Simulation summary

BaMgCu2 in #166 by HSE06 -> lowest q = 0 optical phonon frequency ν_opt (minus sign if imaginary) 61.73 cm^-1
ZrSn2S4Se2 in #156, -3% uniaxial strain along [11-20] by MACE-MPA-0+D3(BJ) (machine-learned potential) -> lowest q = 0 optical phonon frequency ν_opt (minus sign if imaginary) 22.90 cm^-1
Ta2PdSb3 in #115 by PET-OMAD-S (machine-learned potential) -> lowest q = 0 optical phonon frequency ν_opt (minus sign if imaginary) 80.41 cm^-1
RbRaF6 in #200, -1% uniaxial strain along [001] by PET-MAD-S 1.6 (machine-learned potential) -> lowest q = 0 optical phonon frequency ν_opt (minus sign if imaginary) 97.58 cm^-1
ordered Al0.5Ga0.5P0.5As0.25Sb0.25 in #25 by HSE06 -> lowest q = 0 optical phonon frequency ν_opt (minus sign if imaginary) 74.65 cm^-1
SnGeSi4N8 in I-4 by BEEF-vdW -> lowest q = 0 optical phonon frequency ν_opt (minus sign if imaginary) 148.4 cm^-1
In2AlP2As in #119 by GFN1-xTB (tight binding) -> lowest q = 0 optical phonon frequency ν_opt (minus sign if imaginary) 32.15 cm^-1
Cs2SnF6 in #164 by r2SCAN -> lowest q = 0 optical phonon frequency ν_opt (minus sign if imaginary) 56.40 cm^-1, average ε_∞ 2.205, isotropically averaged refractive index n(λ → ∞) 1.485, signed birefringence (n_ε − n_ω) -0.021
Rb2CdCl4 in I4/mmm by r2SCAN -> lowest q = 0 optical phonon frequency ν_opt (minus sign if imaginary) 40.84 cm^-1, average ε_∞ 2.636, isotropically averaged refractive index n(λ → ∞) 1.624, signed birefringence (n_ε − n_ω) -0.024
SrTiF6 in #166, -2.25% biaxial strain in the (0001) plane by SOGGA -> lowest q = 0 optical phonon frequency ν_opt (minus sign if imaginary) -66.95 cm^-1, average ε_∞ 2.736, isotropically averaged refractive index n(λ → ∞) 1.654, signed birefringence (n_ε − n_ω) 0.040
Mo2CrMn3 in #166, +1% biaxial strain in the (0001) plane by r2SCAN -> lowest q = 0 optical phonon frequency ν_opt (minus sign if imaginary) 130.7 cm^-1
RbCd4P2As in #123 by PET-OMat-S (machine-learned potential) -> lowest q = 0 optical phonon frequency ν_opt (minus sign if imaginary) 29.06 cm^-1
Zn4Sn3GeN8 in P1 by PET-OMat-S+D3(BJ) (machine-learned potential) -> lowest q = 0 optical phonon frequency ν_opt (minus sign if imaginary) 99.73 cm^-1
ordered Sn0.5Si0.5C3 in #156 by HSE06 -> lowest q = 0 optical phonon frequency ν_opt (minus sign if imaginary) 110.8 cm^-1
ordered Mg0.75Cd0.25Te0.25S0.75 in #160 by PBEsol -> lowest q = 0 optical phonon frequency ν_opt (minus sign if imaginary) 59.92 cm^-1, average ε_∞ 5.114, isotropically averaged refractive index n(λ → ∞) 2.261, signed birefringence (n_ε − n_ω) 0.028
ordered Rb0.5K0.5F in #225 by PBEsol -> lowest q = 0 optical phonon frequency ν_opt (minus sign if imaginary) 122.7 cm^-1
ordered Ge0.2Si0.8 in #119, at 1.5 GPa by Tersoff (force field) -> lowest q = 0 optical phonon frequency ν_opt (minus sign if imaginary) 102.0 cm^-1
Y3B2 in #166 by HSE06+D3(BJ) -> lowest q = 0 optical phonon frequency ν_opt (minus sign if imaginary) 57.80 cm^-1
ordered LiTlS0.5Te1.5 in #5, -0.5% biaxial strain in the (001) plane by MACE-MPA-0 (machine-learned potential) -> lowest q = 0 optical phonon frequency ν_opt (minus sign if imaginary) 34.74 cm^-1
Fe5Pt4Ni in #123 by PET-OMat-S (machine-learned potential) -> lowest q = 0 optical phonon frequency ν_opt (minus sign if imaginary) 51.77 cm^-1
spinel Mg2GeO4, -3% uniaxial strain along [001] by r2SCAN -> lowest q = 0 optical phonon frequency ν_opt (minus sign if imaginary) 201.1 cm^-1
Ba3Mg3In2Ga in #189 by PET-OMAD-S (machine-learned potential) -> lowest q = 0 optical phonon frequency ν_opt (minus sign if imaginary) 39.68 cm^-1
ordered In0.75Al0.25Sb in #121 by r2SCAN -> lowest q = 0 optical phonon frequency ν_opt (minus sign if imaginary) 45.82 cm^-1, Tr(κ_L)/3 at room temperature 12.63 W m⁻¹ K⁻¹, in-plane (⊥ c) lattice thermal conductivity at room temperature 12.89 W m⁻¹ K⁻¹, κ_L along the c axis at room temperature 12.13 W m⁻¹ K⁻¹, isotropic average of the lattice thermal conductivity tensor at room temperature in the absence of isotopic disorder 12.70 W m⁻¹ K⁻¹
Mg2ScGe in #123 by HSE06 -> lowest q = 0 optical phonon frequency ν_opt (minus sign if imaginary) 147.8 cm^-1